| Crystal | Functional | Remark | Valence band offset of CuAlS$_2$ with respect to GaP [eV] | Conduction band offset of CuAlS$_2$ with respect to GaP [eV] |
|---|---|---|---|---|
| tetragonal CuAlS$_2$(110)/cubic GaP(110) heterojunction | HSE06 hybrid DFT | not checked against measurements | -0.50 | 0.41 |